First-principles data

At the r²SCAN level, orthorhombic HfVAs (#62) shows a volume of 16 Å³ per atom.